Formula & Symmetry & Case & Method & Result \\
\hline
RuCo2Al3 & P4/mmm, no. 123 & - & LAK & computed band gap 0.00 eV \\
Cu6GeMoS8 & P63mc, no. 186 & - & r2SCAN shifted to the HSE06 gap & computed onset above band gap 0.13 eV; onset of direct absorption at 10 per μm 2.30 eV; direct absorption at 589 nm 6.5 per μm; efficiency of an ideal solar cell 0.5 μm thick by direct absorption 22.3 % \\
SrAlNbO5 & C2/c & - & r²SCAN & highest polar longitudinal frequency 865 cm-1 \\
YBiO2Se & Cmcm, no. 63 & under biaxial strain of +2.4% in the (100) plane & HSE & computed smallest direct gap 2.580 eV; hole mass (harmonic mean over directions) 0.570 m_e; energy relative to the unstrained cell 10.28 meV/atom; mean in-plane stress, positive in tension 3.705 GPa \\